Within r2SCAN+U, mcconnellite (CuCrO2) (temperature: 300) is found to have a share of the heat-carrying phonons' scattering that is by four-phonon collisions at 300 K by the Boltzmann equation in r2SCAN+U of 16.7 % and a free path beyond which half of the heat is carried at 300 K by the Boltzmann equation in r2SCAN+U of 119.0 nm.

tetragonal CaAg2O4 (calcium silver oxide) [I4_1/a, #88] was studied in r2SCAN+U, where its share of the heat-carrying phonons' scattering that is by four-phonon collisions at 300 K by the Boltzmann equation in r2SCAN+U equals 4.0 %.